Simulation summary

| Compound | Symmetry | Method | Remark | Ratio of bulk modulus to shear modulus | Longitudinal wave velocity [km/s] | Transverse sound velocity [km/s] | Mean acoustic wave velocity [km/s] | Debye temperature T$_D$ [K] | Minimum lattice thermal conductivity κ$_{min}$ [W/m-K] |
|---|---|---|---|---|---|---|---|---|---|
| ErVB4 | Pbam | r²SCAN | metallic, and in good metals electrons carry most of the heat | 1.05 | 8.23 | 5.33 | 5.85 | 814 | 2.3 |